formula & space group & method & PDOS(E_F) of calcium 3d orbitals per eV per atom of Ca & PDOS(E_F) of silver 4d orbitals per eV per atom of Ag & PDOS(E_F) of indium 5s orbitals per eV per atom of In & PDOS(E_F) of indium 5p orbitals per eV per atom of In \\
\hline
CaAg5In7 & Imm2 & r2SCAN & 0.33 & 0.045 & 0.11 & 0.29 \\